compound	symmetry	case	theory	result	experimental value
ZnNiGeO₄	P4₁22, #91	-	r²SCAN+U	constant-volume heat capacity at 50 K 12.6 J/(mol K); constant-volume heat capacity at 100 K 44.1 J/(mol K); constant-volume heat capacity at 200 K 98.7 J/(mol K); constant-volume heat capacity at 298 K 129.5 J/(mol K); constant-volume heat capacity at 600 K 160.3 J/(mol K); constant-volume heat capacity at 1000 K 169.4 J/(mol K)	-
PbHo2S4	Pnma	-	r2SCAN	vibrational contribution to the entropy at 50 K 43.4 J/(mol K); vibrational contribution to the entropy at 100 K 102.9 J/(mol K); vibrational contribution to the entropy at 200 K 196.0 J/(mol K); vibrational contribution to the entropy at 298 K 259.0 J/(mol K); vibrational contribution to the entropy at 600 K 377.3 J/(mol K); vibrational contribution to the entropy at 1000 K 465.5 J/(mol K)	-
PtNiSi	F-43m	on the lattice of PtPdSi	PBEsol+DMFT	Sommerfeld coefficient γ 5.517 mJ/(mol K²)	-
Li₄Pa₃ZrSe₈	R3̄m, #166	-	r2SCAN	convex hull distance ΔE_hull 39 meV/atom; crystal binding energy relative to isolated atoms 4.72 eV/atom; electronic density of states at the Fermi level N(E_F) 0.39 per eV per atom; unrenormalized Sommerfeld coefficient γ_0 14.6 mJ/(mol K²); volumetric mass density 6.58 g/cm3; formation energy with SOC -1.503 eV/atom	-
FeRhSbO6	P-31c	-	r²SCAN+U	convex hull distance ΔE_hull 120 meV/atom; electronic density of states at the Fermi level N(E_F) 0.25 per eV per atom; unrenormalized Sommerfeld coefficient γ_0 5.22 mJ/(mol K²); volumetric mass density 6.39 g/cm3; formation energy with SOC -1.357 eV/atom	-
ordered W₀.₇₅Mo₀.₂₅	P4/mmm, #123	-	PBEsol	frequency of the lowest Γ-point optical mode (negative values denote imaginary frequencies) 125.3 cm^-1; coefficient of linear expansion at 300 K averaged over the three principal axes 4.628 ×10⁻⁶ K⁻¹; CTE perpendicular to c at 300 K 4.514 ×10⁻⁶ K⁻¹; CTE ∥ c at 300 K 4.857 ×10⁻⁶ K⁻¹; mean Gruneisen parameter ⟨γ⟩ (300 K) 1.723; isobaric heat capacity at 300 K 24.03 J/(mol K)	-
HfNiSi₂	P4/nmm, #129	-	PBEsol+DMFT	Sommerfeld coefficient γ 5.236 mJ/(mol K²)	-
V4W	R-3m	at 3 GPa	PBEsol+DMFT	Sommerfeld coefficient γ 21.435 mJ/(mol K²)	-
Ba₅Cu₂Ga	I4/mcm, #140	-	r2SCAN	convex hull distance ΔE_hull 58 meV/atom; crystal binding energy relative to isolated atoms 2.69 eV/atom; electronic density of states at the Fermi level N(E_F) 0.81 per eV per atom; unrenormalized Sommerfeld coefficient γ_0 15.28 mJ/(mol K²); volumetric mass density 4.79 g/cm3	-
Ta2Ti2GeSi	P4mm	-	PBEsol+DMFT	Sommerfeld coefficient γ 9.126 mJ/(mol K²)	-
Ti₅NbZn₆	Immm, #71	(001) surface plane, 5.9 Å thick film	PBEsol+DMFT	Sommerfeld coefficient γ 48.61 mJ/(mol K²)	-
Zr₃Ti₃CN₂	P31m, #157	(1,1) superlattice	PBEsol+DMFT	Sommerfeld coefficient γ 33.372 mJ/(mol K²)	-
rock salt ThC	Fm3̄m, #225	-	PBEsol + SOC	superconducting energy gap 2.3 meV; relative width of the superconducting gap distribution 59 %; London penetration length 71 nm; SC coherence length (ξ) 17 nm; phonon-enhanced Sommerfeld coefficient 6.9 mJ/(K² mol of formula units); N(E_F) for both spins 0.77 per eV per atom	Sommerfeld coefficient = 2.92 mJ/(mol K²)
MnZr₂Se₄	C2/m, #12	-	r²SCAN, harmonic	r2SCAN ratio of the top to the bottom of the first phonon gap (1 if gapless) 1; zero-point energy (r2SCAN) 27.7 meV/atom; DFT (r2SCAN) vibrational entropy at T = 298 K 249.9 J/(mol K)	-
HgZnSn₂Sb₄	I4̄, #82	-	r²SCAN+rVV10, harmonic	r2SCAN ratio of the top to the bottom of the first phonon gap (1 if gapless) 1.08; zero-point energy (r2SCAN) 21.8 meV/atom; DFT (r2SCAN) vibrational entropy at T = 298 K 354.4 J/(mol K)	-
Pt₉Cu₃B₅	P6̄2m, #189	-	r2SCAN	convex hull distance ΔE_hull 10 meV/atom; crystal binding energy relative to isolated atoms 5.76 eV/atom; electronic density of states at the Fermi level N(E_F) 0.20 per eV per atom; unrenormalized Sommerfeld coefficient γ_0 8.0 mJ/(mol K²); volumetric mass density 15.89 g/cm3; formation energy with SOC -0.220 eV/atom	-